K2TeI6 (P21/c); r2SCAN shifted to the HSE06 gap + spin-orbit coupling; index of refraction along b at a wavelength of 589 nm 3.43; refractive index (589 nm, nearly ⊥ bc plane) 3.43; n at 589 nm along the indicatrix axis 5° from the crystallographic c axis 3.56
trigonal Pm6ZnSi2S14 (P3); r2SCAN shifted to the HSE06 gap; refractive index at 589 nm (E ⊥ c) 2.68; refractive index n_c at 589 nm 2.66
rhombohedral ThOsH6 (R-3m); r2SCAN shifted to the HSE06 gap; refractive index at 589 nm (E ⊥ c) 2.88; refractive index n_c at 589 nm 2.97
ThPo2 (P-3m1); r2SCAN+rVV10 shifted to the HSE06 gap; refractive index at 589 nm (E ⊥ c) 4.66; refractive index n_c at 589 nm 3.31
triclinic C10H9N3O4 (P-1); r2SCAN+rVV10 shifted to the HSE06 gap; refractive index for 589 nm light polarised at an angle of 21° to the b-axis 1.59; refractive index at 589 nm in a direction 38° from the a axis 1.93; n at 589 nm along the indicatrix axis 31° from the crystallographic c axis 2.07
orthorhombic KTl2Cl3 (Immm); r2SCAN+rVV10 shifted to the HSE06 gap; refractive index at 589 nm for light polarized along a 1.96; index of refraction along b at a wavelength of 589 nm 2.01; refractive index n_c at 589 nm 1.97
orthorhombic TlNbWO6 (Imma); r2SCAN shifted to the HSE06 gap; refractive index at 589 nm for light polarized along a 2.37; index of refraction along b at a wavelength of 589 nm 2.40; refractive index n_c at 589 nm 2.39
monoclinic Ag2GeF8 (C2/m); r2SCAN+rVV10 shifted to the HSE06 gap; index of refraction along b at a wavelength of 589 nm 1.77; refractive index at 589 nm in a direction 41° from the a axis 1.88; n at 589 nm along the indicatrix axis 33° from the crystallographic c axis 2.09